DFT results

Formula, Space group, System, Theory, Result
Y2Zn5Si, Cmcm, -, r2SCAN, Zn–Si nearest-neighbor distance 2.41 Å; first-neighbor distance r(Zn–Zn) 2.48 Å; Y–Zn nearest-neighbor distance 3.00 Å
CaMo2Si2C, P4/mmm, -, r2SCAN, worst-axis resistivity scaling figure of merit ρ_0 × λ 36.9 ×10⁻¹⁶ Ω m²
NaCN phase III, -, -, AFQMC, energy of cohesion 4.845 eV per atom
ZrNbCo2, P2_1/m, -, r2SCAN, worst-axis resistivity scaling figure of merit ρ_0 × λ 19.0 ×10⁻¹⁶ Ω m²
Ca2MgRh2, P4/mbm, -, r2SCAN, worst-axis resistivity scaling figure of merit ρ_0 × λ 27.1 ×10⁻¹⁶ Ω m²
Se, C2/m, -, r²SCAN+D3(BJ), shortest Se–X distance (X in the first shell) 2.157 Å; longest Se–X distance (X = first-shell neighbor) 2.160 Å
Ca2V3O8, C2/m, -, r²SCAN+U, saturation magnetic polarisation J_s 0.22 T
Ca7Ge3N2, C2/m, temperature: 300, r2SCAN, "4-phonon to total scattering rate ratio for heat-carrying modes (phonon BTE, r2SCAN, 300 K) 9.7 %; phonon mean-free-path at a normalised accumulated thermal conductivity of 0.5 at 300 K (Peierls–Boltzmann equation, r²SCAN) 6.4 nm"
MnFe2Rh3, P4/mmm, -, r2SCAN, imaginary part of the interband dielectric function at 0.5 eV 7.2; imaginary part of the interband dielectric function at 0.75 eV 12; imaginary part of the interband dielectric function at 1 eV 24; imaginary part of the interband dielectric function at 1.25 eV 26; imaginary part of the interband dielectric function at 1.5 eV 27; imaginary part of the interband dielectric function at 2 eV 34
Sc2AgGa2, P4/mbm, -, r2SCAN, reflectance dip wavelength 610 nm; R_min at the reflectivity dip 47 %
In2Al2As3P, R3m, -, PET-MAD-S 1.6 (machine-learned potential), lowest zone-center optical phonon frequency (negative if imaginary) 45.12 cm⁻¹
CaCrF6, R-3, -, r²SCAN+U, electron effective mass in the ab plane 9.7 mₑ; electron effective mass m_e* along the c direction 11 mₑ
Na2Ga2SSe3, R3m, -, BEEF-vdW, calculated energy band gap 0.00 eV
BaSi6/SiGe(110) interface, -, -, r²SCAN with HSE06 band edges, electron injection barrier 0.599 eV; hole injection barrier 0.436 eV
RbNaSc2Cl8, R-3, -, r²SCAN+SOC, valence-band spin splitting 0.00 meV; coefficient α of the SOC-induced valence-band spin splitting 0.00 eV Å; energy separation of the spin-split conduction bands 0.00 meV; conduction band spin splitting parameter α_c 0.00 eV Å
olivine-type CaMgGeO4, -, electrons as charge carriers, HSE06+SOC, Seebeck coefficient α for a doping density of 1e+18/cm³ at 600 K -475 μV K⁻¹; Seebeck coefficient α for a doping density of 1e+19/cm³ at 600 K -280 μV K⁻¹; Seebeck coefficient α for a doping density of 1e+20/cm³ at 600 K -112 μV K⁻¹